Computed values

Calculations on BiCaSr [P4/nmm, No. 129] with r2SCAN+rVV10 yield an energy above hull (E<sub>hull</sub>) of 66 meV atom⁻¹, an energy of cohesion of 3.17 eV per atom, a density of states at the Fermi level of 0.12 per eV per atom, a γ<sub>band</sub> of 0.87 mJ/(mol K²), a D<sub>calc</sub> of 5.26 g/cm³ and a formation energy with SOC of -0.915 eV per atom.

With r2SCAN, we obtain for In<sub>2</sub>Zn<sub>2</sub>Ag<sub>3</sub> [P-1, No. 2] an energy above hull (E<sub>hull</sub>) of 92 meV atom⁻¹, an energy of cohesion of 2.30 eV per atom, a density of states at the Fermi level of 0.24 per eV per atom, a γ<sub>band</sub> of 4.06 mJ/(mol K²) and a D<sub>calc</sub> of 8.64 g/cm³.

Calculations on Sr4RhTaO8 [Cmmm] with r2SCAN yield a C<sub>V</sub>,m at 50 K of 62 J/(mol K), a C<sub>V</sub>,m at 100 K of 148 J/(mol K), a C<sub>V</sub>,m at 200 K of 242 J/(mol K), a C<sub>V</sub>,m at 298 K of 286 J/(mol K), a C<sub>V</sub>,m at 600 K of 329 J/(mol K) and a C<sub>V</sub>,m at 1000 K of 342 J/(mol K).

Calculations on NiFeZr<sub>2</sub> [Amm2, No. 38] with r2SCAN yield an energy above hull (E<sub>hull</sub>) of 129 meV atom⁻¹, an energy of cohesion of 5.35 eV per atom, a density of states at the Fermi level of 0.97 per eV per atom, a γ<sub>band</sub> of 9.12 mJ/(mol K²) and a D<sub>calc</sub> of 7.24 g/cm³.